Computed values

formula & space group & functional & density of states at the Fermi level [per eV per atom] \\
\hline
Ni₅SnGe & P4/mmm & r2SCAN & 0.19 \\
MgFe₂Pt₉ & P4/mmm & r2SCAN & 0.71 \\
Sr2Rh2Ge & C2/c & r2SCAN & 0.60 \\
CaPdAl & Pnma & r2SCAN & 0.42 \\